Task: estimate the optPBE-vdW result for Rb₄OBr₂ (No. 139).
Answer: volume of the unit cell (14 atoms) 521.2 Å³

Task: estimate the r2SCAN result for full-Heusler TiFe₂Si.
Answer: volume of the unit cell (Z = 4) 179.8 Å³

Task: estimate the PBEsol result for AuCu4In (F-43m).
Answer: volume of the unit cell 331.4 Å³, number of formula units Z 4 and volume per atom 13.81 Å³

Q: What does PBEsol give for TiNb₃Co₇Al (No. 160)?
A: The volume of the unit cell (hexagonal axes) is 447.2 Å³, the number of formula units Z is 3 and the volume per atom is 12.42 Å³.

Task: estimate the r2SCAN result for Nb7Ir (I4/mmm).
Answer: volume of the unit cell 277.7 Å³ and number of formula units Z 2

Task: estimate the LDA result for PbHfCl₆ (No. 51).
Answer: volume of the unit cell 396.6 Å³ and number of formula units Z 2

Task: estimate the PBE result for Rh2VAl (Fm-3m).
Answer: volume of the unit cell 222.1 Å³, number of formula units Z 4 and volume per atom 13.88 Å³

Task: estimate the r2SCAN result for SrO₂ (No. 140).
Answer: volume of the unit cell 163.4 Å³ and number of atoms in the cell 12

Task: estimate the PBEsol result for SrZnGa (P63/mmc).
Answer: volume of the unit cell 143.9 Å³, number of atoms in the cell 6 and volume per atom 23.98 Å³

Task: estimate the PBE result for Cs₃ClBr₂ (No. 187).
Answer: volume of the unit cell (6 atoms) 289.3 Å³ and volume per atom 48.22 Å³

Q: What does r2SCAN give for MgTaFe₄ (No. 216)?
A: The volume of the unit cell (Z = 4) is 319.4 Å³.

Q: What does LDA give for MoSe₃ (No. 74)?
A: The volume of the unit cell is 350.2 Å³ and the number of formula units Z is 4.

Task: estimate the SevenNet-l3i5 (machine-learned potential) result for TiV2CrC4 (R3m).
Answer: volume of the unit cell (hexagonal axes, 24 atoms) 218.8 Å³

Q: What does r2SCAN give for Hf2O (P-31m)?
A: The volume of the unit cell is 137.3 Å³ and the number of atoms in the cell is 9.

Q: What does MACE-MPA-0 (machine-learned potential) give for Li2NbBiO6 (R3)?
A: The volume of the unit cell (hexagonal axes) is 373.3 Å³ and the number of formula units Z is 3.

Q: What does PBE give for LiAgNb₂O₆ (No. 146)?
A: The volume of the unit cell (hexagonal axes) is 382.5 Å³ and the number of atoms in the cell is 30.

Task: estimate the r2SCAN result for low-cristobalite AlPO₄.
Answer: volume of the unit cell 352.3 Å³, number of atoms in the cell 24 and volume per atom 14.68 Å³

Q: What does revTPSS give for anglesite (PbSO₄)?
A: The volume of the unit cell (24 atoms) is 321.1 Å³.

Task: estimate the r2SCAN+rVV10 result for NdAuAs₂ (No. 119).
Answer: volume of the unit cell (8 atoms) 185.3 Å³

Task: estimate the HSE06 result for CaO₂ (No. 139).
Answer: volume of the unit cell (6 atoms) 73.63 Å³

Task: estimate the HSEsol result for W₂Mo₂GeSi₇ (No. 99).
Answer: volume of the unit cell (12 atoms) 159.5 Å³ and volume per atom 13.29 Å³

Q: What does PBEsol give for ZnY₂Pd₃ (No. 123)?
A: The volume of the unit cell is 110.6 Å³ and the number of formula units Z is 1.

Q: What does PBEsol give for ordered Sn₀.₈Ge₀.₂Se (No. 79)?
A: The volume of the unit cell is 511.9 Å³ and the number of atoms in the cell is 20.

Q: What does EAM (force field) give for MoPt₃ (No. 123)?
A: The volume of the unit cell (4 atoms) is 61.05 Å³ and the volume per atom is 15.26 Å³.

Task: estimate the PBE result for W4BS (I-4m2).
Answer: volume of the unit cell (12 atoms) 172.2 Å³

Q: What does MACE-MPA-0 (machine-learned potential) give for CO₂ (No. 180)?
A: The volume of the unit cell (Z = 3) is 77.59 Å³.

Task: estimate the r2SCAN+D3(BJ) result for C₂Cl₄N₃As (No. 63).
Answer: volume of the unit cell (40 atoms) 800.2 Å³

Task: estimate the TM result for Ca₂AuSi (No. 225).
Answer: volume of the unit cell 363.9 Å³ and number of formula units Z 4

Q: What does WC give for CuGa₃P₂Te₂ (No. 115)?
A: The volume of the unit cell is 190.7 Å³ and the number of atoms in the cell is 8.

Q: What does rev-vdW-DF2 give for Ti₂CSb (No. 194)?
A: The volume of the unit cell (Z = 2) is 118.9 Å³.

Q: What does HSE06+D3 give for C₁₀H₆Ga₂F₄N₄ (No. 12)?
A: The volume of the unit cell (52 atoms) is 638.5 Å³ and the volume per atom is 12.28 Å³.

Q: What does PBEsol give for In₂Ga₃As₂Sb₃ (No. 44)?
A: The volume of the unit cell is 567.9 Å³, the number of formula units Z is 2 and the volume per atom is 28.40 Å³.